Simulation summary

r2SCAN+rVV10 gives Si:H glass (58 at.% Si and 42 at.% H, density 1.776 g/cm³) (remark: a learned potential made the glass) a pressure of 1.1 GPa.